First-principles data

formula  space group  case  method  remark  result
monoclinic TaHoCa2O6  P2_1/c  -  HSE  4f levels left out  calculated direct gap Eg^dir 5.73 eV; bandgap calculated with spin–orbit coupling (SOC) 5.62 eV; calculated smallest same-k valence-to-conduction gap with SOC 5.62 eV
hexagonal ZrMn2Ba3O9  P6_3/mmc  -  r2SCAN+U  -  minimum manganese–oxygen bond distance d_min 1.91 Å; minimum zirconium–oxygen bond distance d_min 2.09 Å; minimum barium–oxygen bond distance d_min 2.87 Å
monoclinic Sc2Y  C2/m  -  r²SCAN  -  logarithmic derivative of the magnetic moment with respect to volume 0.60; B 48.6 GPa
monoclinic Ag3PdSr3  C2/m  -  r²SCAN  -  N_4d(EF) of Sr in states/(eV·Sr atom) 0.50; N_4d(EF) of Pd in states/(eV·Pd atom) 0.13; N_4d(EF) of Ag in states/(eV·Ag atom) 0.027
monoclinic AlLaTe2  Pm  -  HSE06 with spin–orbit coupling  -  undoped electrical conductivity over relaxation time at room temperature 2.4e-05 ×10¹⁸ per Ω m s; undoped electrical conductivity over relaxation time at 600 K 0.016 ×10¹⁸ per Ω m s; undoped electrical conductivity over relaxation time at 900 K 0.19 ×10¹⁸ per Ω m s
hexagonal TbPrH2Cl4  P-6m2  -  r2SCAN+rVV10  4f levels left out  calculated band-gap energy 4.45 eV
Zr5Si3/Si(111) Schottky contact  -  -  r²SCAN  -  interfacial energy 0.99 J/m2
Rb4BiF  Cmcm  -  r2SCAN+rVV10 shifted to the HSE06 gap  -  calculated absorption onset relative to the band gap 0.31 eV; direct absorption edge (α = 10 μm⁻¹) 1.68 eV; absorption coefficient at 589 nm from direct transitions 26 per μm; ideal solar conversion efficiency of a 0.5 micron thick PV cell without phonon-assisted absorption 13.8 %
orthorhombic Al5Ag6Mg  Cmmm  -  r²SCAN  -  N_4d(EF) of Ag in states/(eV·Ag atom) 0.060; N_3p(EF) of Al in states/(eV·Al atom) 0.29
triclinic Ge13Si16P3  P1  -  r²SCAN  -  heat of formation 0.06 eV atom⁻¹
CsRbLi4P2  Pmm2  -  HSE  -  D_calc 2.646 g/cc; average distance from each atom to its closest neighbor 2.742 Å; cell parameter a 4.340 Å; b lattice parameter 6.867 Å; c-axis lattice parameter 6.488 Å; average nearest-neighbor distance around P (CN = 6) 2.529 Å
KIrZnH6  P312  -  r²SCAN  -  elastic stiffness constant C11 96.8 GPa; elastic stiffness constant C12 49.0 GPa; elastic stiffness constant C13 15.0 GPa; elastic stiffness constant C33 50.7 GPa; elastic stiffness constant C44 7.3 GPa; elastic stiffness constant C15 0.9 GPa
GaAlP2  I-42d  interstitial Al, in the growth that favours it most  r2SCAN with HSE06 band edges  -  E_f(q = +3, EF = E_VBM) 0.41 eV; E_f(q = +2, EF = E_VBM) 1.28 eV
monoclinic Ag5S2F  Cm  -  r²SCAN  metallic, and in good metals electrons carry most of the heat  B/G 4.75; longitudinal acoustic velocity 3.41 km/s; shear wave velocity 1.38 km/s; mean sound speed 1.56 km/s; Debye temperature θD 178 K; minimum lattice thermal conductivity κ_min 0.50 W/mK
ScCoIr2B2  Cccm  +2% biaxial strain in the (010) plane, other dimensions held  PET-OMat-S (machine-learned potential)  -  minimum optical phonon frequency ω_min at the Γ point (imaginary modes negative) 45.33 1/cm
rhombohedral TcNa2I6  R-3  two-dimensional crystal, 2-layer  r2SCAN+rVV10  -  vacuum work function 6.11 eV
CdZnTe2  P3m1  electrons  HSE06 with spin–orbit coupling  -  thermoelectric power (TEP) at 600 K with doping of 1e+18 per cubic centimetre -310 μV/K; thermoelectric power (TEP) at 600 K with doping of 1e+19 per cubic centimetre -137 μV/K; thermoelectric power (TEP) at 600 K with doping of 1e+20 per cubic centimetre -45 μV/K
FeAl2Se3S  P1  -  r²SCAN  -  elastic stiffness constant C44 35.6 GPa; elastic stiffness constant C55 35.3 GPa; elastic stiffness constant C66 32.8 GPa; elastic stiffness constant C14 1.0 GPa; elastic stiffness constant C15 -2.9 GPa; elastic stiffness constant C16 1.8 GPa
hexagonal NiTi6P2  P-62m  -  r²SCAN  -  spectral width of the hyperbolic regime 0.00 eV; avg. Im ε_inter for λ from 800 to 2500 nm 38
CsMn5S8  P1  -  r²SCAN  -  ΔE_hull 19 meV per atom; cohesion energy 3.89 eV atom⁻¹; D_calc 3.84 g/cc
Sr2AgInAsPH2  Pmna  -  HSE  -  highest zone-centre vibrational wavenumber from HSE06, excluding the LO shift 941 1/cm; maximum IR mode intensity calculated with HSE06 5284 km/mol per formula unit; HSE06 total integrated infrared absorption intensity per unit volume 79.10 km/mol per Å³; strongest IR line intensity normalized to the sum of all IR intensities, calculated with HSE06 42 %; HSE06 frequency of the most intense IR mode 836 1/cm
cubic HfAg2SO6  Fm-3m  -  GGA-PBEsol  -  hole effective mass (harmonic mean over directions) 2.839 m_0
trigonal Sc2LiC  P3m1  -  r²SCAN  -  D_calc 2.32 g/cc; ΔE vs. competing phases 114 meV per atom; cohesion energy 4.63 eV atom⁻¹; DOS(EF) 0.29 per eV per atom
monoclinic ZnAg2  C2/m  -  r²SCAN  -  average net Bader charge per Ag atom -0.11 e; average net Bader charge per Zn atom 0.22 e